DFT results

Task: estimate the MS-PBEl result for full-Heusler ZrNi2Ga.
Answer: unit cell volume (16 atoms) 223.3 Å³

Task: estimate the PBE result for yttrium(III) oxide (Y2O3) (R-3c).
Answer: volume of the conventional unit cell (hexagonal axes) 443.3 Å³ and number of atoms in the cell 30

Task: estimate the r²SCAN result for Pt7 Sb1 (Fm-3m).
Answer: unit cell volume 510.1 Å³ and number of atoms in the cell 32

Q: What does rev-vdW-DF2 give for VTiTaSi3 (Imm2)?
A: The cell volume V is 192.1 Å³, the number of formula units Z is 2 and the volume per atom is 16.01 Å³.

Q: What does HSE06 give for Cd3 Te4 Zn1 (R3m)?
A: The unit cell volume (hexagonal axes) is 810.8 Å³ and the number of formula units Z is 3.

Q: What does PBE+D3(BJ) give for Ga1 In2 Sb3 (I-4m2)?
A: The unit cell volume (Z = 2) is 399.1 Å³.

Q: What does LDA give for Al5InN6 (P-3m1)?
A: The volume of the unit cell (Z = 1) is 105.4 Å³.

Q: What does PBE give for NaAuF4 (I4/mcm)?
A: The cell volume (24 atoms) is 360.7 Å³ and the volume per atom is 15.03 Å³.

Task: estimate the LDA result for In5P2Sb3 (I-4m2).
Answer: cell volume V 604.4 Å³ and number of formula units Z 2

Task: estimate the optB86b-vdW result for Br1 Rb4 (P-3m1).
Answer: volume of the unit cell (5 atoms) 336.7 Å³

Q: What does r²SCAN give for K2PdBi2 (Cmcm)?
A: The cell volume V is 743.0 Å³ and the number of atoms in the cell is 20.

Task: estimate the r²SCAN result for Hf2 Ru1 (P4/mmm).
Answer: unit cell volume (Z = 2) 111.4 Å³